Computed values

Crystal  Space group  Method  Re(ε) at 633 nm  Imaginary permittivity ε″ at 633 nm
intermetallic La2Pt4AuAl3  P-4m2  r²SCAN  -5.4  14
quaternary Heusler CoCrFeGa  F-43m  r²SCAN  1.1  35
C2OTi6  P4_2/mnm  r²SCAN  4.3  17
intermetallic CaZn4Al2  I4/mmm  r²SCAN  -21  30
strontium platinum gallium silicide (SrPt2GaSi)  P4/nmm  r²SCAN  -9.3  11
intermetallic Mg2Ag5Ga  Pbam  r²SCAN  -18  15
intermetallic ZrCu2Al2  P4/nmm  r²SCAN  3.0  14
La2Ag5Zn12  R-3m  r²SCAN  -10  20
intermetallic La3Pt8Al  R3m  r²SCAN  5.6  21
intermetallic Mg2Rh  Pnma  r²SCAN  -7.5  13
intermetallic KAu3Sn3  Pmmn  r²SCAN  -10  23
BaLaPd2Sb2  P-3m1  r2SCAN+rVV10  0.27  12
Sr2AuIn  P21/m  r²SCAN  -8.6  8.5
RhCu5Au2  I4/mmm  r²SCAN  -13  20
lanthanum gold tin germanide (La2Au3SnGe4)  P-4m2  r²SCAN  -4.5  25
thorium osmium platinum silicide (Th2OsPt3Si4)  P-4m2  r²SCAN  13  22
Pt3Ag2  R-3m  r²SCAN  -13  15
intermetallic Sc5Mg4Hf  P4/mmm  r²SCAN  -5.3  15
intermetallic CaAu6Zn2  P6/mmm  r²SCAN  -9.1  14
intermetallic YRhAl11  C2/m  r²SCAN  -21  29
LaSTe  P4/nmm  r2SCAN+rVV10  0.31  3.5
intermetallic MgPd8In2  C2/m  r²SCAN  -7.4  18
CN2OZr4  P2/m  r²SCAN  -12  9.3
LuPd2Ge  Pnma  r²SCAN  3.6  23
intermetallic Ta2AgAl3  P6_3/mmc  r²SCAN  8.2  22
intermetallic Sr2PtAu3Ga4  P-4m2  r²SCAN  -14  17
intermetallic Pt2ZnAl  P4/mmm  r²SCAN  -4.9  9.6
Ba2Au4InGa3  P-4m2  r²SCAN  -13  21
A15 InNb3  -  r²SCAN  -6.0  27
K2PaTe3O12  R-3m  r²SCAN  3.1  0.27
intermetallic LaYAuGa  F-43m  r²SCAN  0.10  17
Ga3Ge  Pm-3m  r²SCAN  -60  21